Crystal	Space group	Functional	Result
monoclinic In2AlP2As	No. 8	SevenNet-l3i5+D3(BJ) (machine-learned potential)	volume of the unit cell (Z = 4) 589.5 Å³; volume per atom 24.56 Å³
orthorhombic TaCo2B4	No. 71	DFT (PBEsol)	volume of the unit cell (14 atoms) 115.9 Å³
FeGaSi	Pmmm	r2SCAN+rVV10	volume of the unit cell (3 atoms) 42.12 Å³; volume per atom 14.04 Å³
hexagonal Lu2SnC	No. 194	r2SCAN+rVV10	volume of the unit cell (8 atoms) 162.0 Å³
Al4BAs5	R3m	r2SCAN meta-GGA	volume of the unit cell (hexagonal axes) 634.2 Å³; number of formula units Z 3; volume per atom 21.14 Å³
triclinic TaAsF8	No. 1	r2SCAN+D4	volume of the unit cell (10 atoms) 149.0 Å³
orthorhombic SrIn4Ga	No. 63	r2SCAN meta-GGA	volume of the unit cell 641.8 Å³; number of formula units Z 4; volume per atom 26.74 Å³
CsAuCl2	I4/mcm	r2SCAN+rVV10	volume of the unit cell (Z = 4) 518.6 Å³
monoclinic BaSeP2O8	No. 12	MS0	volume of the unit cell (Z = 2) 336.9 Å³
tetragonal Li2BaSrBr6	No. 123	DFT (PBEsol)	volume of the unit cell 259.9 Å³; number of formula units Z 1
triclinic AlPO2Se2	No. 1	r2SCAN meta-GGA	volume of the unit cell 128.3 Å³; number of atoms in the cell 6
hexagonal Cr3Mn3Ir2	No. 187	DFT-LDA	volume of the unit cell (8 atoms) 91.14 Å³